Computed values

| Crystal | Space group | System | Functional | Remark | Result | expt. |
|---|---|---|---|---|---|---|
| Ca2ZnSi2O7 | P-421m | - | r²SCAN | - | energy above hull 8 meV/atom; cohesive energy 5.90 eV/atom; density 3.42 g/cm³ | density = 3.357 g/cm³ (melilite, 298 K, X-ray density) |
| tellurium(VI) oxide (TeO3) | Pnna | free holes | r2SCAN with spin–orbit coupling | - | highest power factor over relaxation time (300 K) 9.8 ×10¹⁰ W/(m K² s); highest power factor over relaxation time (600 K) 22 ×10¹⁰ W/(m K² s); highest power factor over relaxation time (900 K) 26 ×10¹⁰ W/(m K² s) | - |
| hafnium titanate (HfTiO4) | I41/a | - | r²SCAN | without LO-TO splitting | highest zone-center phonon 786 cm-1 | - |
| Hf2Au6Zn | C2/m | - | r²SCAN | - | mean Bader basin volume (Hf) 12.8 Å³; mean Bader basin volume (Au) 20.5 Å³; mean Bader basin volume (Zn) 12.4 Å³ | - |
| Mo2IrPt | Pmmm | - | r²SCAN | - | resistivity times mean free path along worst axis 10.4 ×10⁻¹⁶ Ω m² | - |
| CrMnCoGa | F-43m | - | r²SCAN | - | wavelength (dip in reflectance) 450 nm; reflectance (dip in reflectance) 45 % | - |
| SrCaAg2 | Amm2 | - | r²SCAN | - | bulk modulus 34 GPa | - |
| Ti2PtAl3 | Cmmm | - | r²SCAN | - | log moment slope with log volume 2.30; hydrostatic bulk modulus 144 GPa | - |
| Fe7O4(PO4)4 | P-1 | - | r2SCAN+U | - | Curie temperature 215 K; mean field temperature 537 K; Curie Weiss temperature -318 K; magnon bandwidth 116 meV; spin wave stiffness 311 meV Å²; exchange stiffness 1.4 pJ/m | - |
| Na6ZrO5 | I4mm | - | r²SCAN | - | energy above hull 13 meV/atom; cohesive energy 4.27 eV/atom; density 3.23 g/cm³ | - |
| tetragonal CdZnTe2(100) [zincblende (110)]/tetragonal SrHBr(001) stack | - | - | r2SCAN+rVV10 with HSE06 band edges | - | valence offset (film less substrate) 1.68 eV; conduction offset (film less substrate) -1.57 eV | - |
| LaBiZnFeO6 | Pc | - | r2SCAN+U | - | energy above hull 136 meV/atom; density 6.90 g/cm³; formation energy with spin-orbit coupling -1.943 eV/atom | - |
| Al3PAs2 | I-4m2 | (110) in-plane biaxial strain of +1.6%, no out-of-plane cell relaxation | PET-OMat-S+D3(BJ) (machine-learned potential) | - | lowest optical phonon at the zone centre (negative if imaginary) 90.05 cm⁻¹ | - |
| 2H-tungsten(IV) selenide | P63/mmc | pair made of Ta replacing W and a W-site vacancy | HSE06 | at or just beyond a band edge in HSE06 | transition level above valence band (+1/0) -0.04 eV; transition level below conduction band (+1/0) 1.48 eV | - |
| AgCuAl2Te4 | I-4 | Mg replacing Al, 2d site at (0, 0.5, 0.75) | r2SCAN+rVV10 with HSE06 band edges | - | transition level above valence band (0/-1) 0.08 eV; transition level below conduction band (0/-1) 2.04 eV | - |
| La2PdAu3Ga4 | P-4m2 | - | r²SCAN | - | interband ε2 (3 eV) 7.5; interband ε2 (5 eV) 7.5 | - |